Computed values

Crystal	Space group	Functional	Result
CsRbKBi	F-43m	PBEsol+D3	unit cell volume 670.6 Å³; number of atoms in the cell 16; volume per atom 41.91 Å³
Al7Cu	P4/mmm	EAM (force field)	volume of the conventional unit cell (8 atoms) 128.5 Å³
Ba2HFCl2	P-4m2	GGA-PBE	cell volume 143.8 Å³; number of formula units Z 1
LiSbSe2	R-3m	LDA	unit-cell volume (hexagonal axes) 260.3 Å³; number of formula units Z 3
LaCuOSe (lanthanum copper oxyselenide)	P4/nmm	MACE-MPA-0 (machine-learned potential)	unit cell volume 147.2 Å³; number of atoms in the cell 8
SbTe2Se3	Pm	r2SCAN+SOC	unit-cell volume 172.9 Å³; number of atoms in the cell 6
MnHg2TeO6	R-3	HSE	unit cell volume (hexagonal axes) 373.5 Å³; number of formula units Z 3
YbOBr (ytterbium oxybromide)	P4/nmm	r2SCAN+rVV10	cell volume V (Z = 2) 116.8 Å³
SrPbTi2O6	P4/mmm	GGA-PBEsol	cell volume V (10 atoms) 119.1 Å³
VNbTaO6	P-31c	r2SCAN+U	unit-cell volume (Z = 2) 201.1 Å³; volume per atom 11.17 Å³
InCu2Pt	I-4m2	GGA-PBEsol	unit-cell volume 115.2 Å³; number of formula units Z 2
In8Te2Se5S	Pm	MACE-MPA-0+D3(BJ) (machine-learned potential)	volume of the unit cell 495.6 Å³; number of formula units Z 1
CrNb2ZrC4	R3m	MACE-MPA-0 (machine-learned potential)	unit cell volume (hexagonal axes) 264.3 Å³; number of atoms in the cell 24
NbHfSiGeO8	Cm	GGA-PBE	volume of the unit cell 286.2 Å³; number of formula units Z 2
Pb2SbTe2	R-3m	r2SCAN+rVV10	unit cell volume (hexagonal axes) 1987 Å³; number of formula units Z 12; volume per atom 33.12 Å³
ZnCuAgSiTe4	I-4	HSE	cell volume V 456.3 Å³; number of formula units Z 2
rock-salt BaSe	Fm-3m	GGA-PBEsol	unit-cell volume (Z = 4) 281.0 Å³
MgCdSe2	Pmc21	SG4	volume of the conventional unit cell (8 atoms) 216.9 Å³; volume per atom 27.12 Å³
Cd3Be3Se5Te	P3m1	GGA-PBEsol	cell volume V 277.4 Å³; number of formula units Z 1
Ba2SrMoO6	P21/c	r²SCAN	conventional cell volume (Z = 2) 315.6 Å³; volume per atom 15.78 Å³
VBaKS4	P21/m	GGA-PBE	volume of the unit cell (Z = 2) 416.4 Å³
C2INO	P-1	r2SCAN+D3(BJ)	unit-cell volume 206.3 Å³; number of formula units Z 2; volume per atom 20.63 Å³
TiTaAl2	C2/m	LDA	unit cell volume 374.1 Å³; number of formula units Z 6
BaSr	Pm-3m	AM05	unit cell volume 114.5 Å³; number of formula units Z 1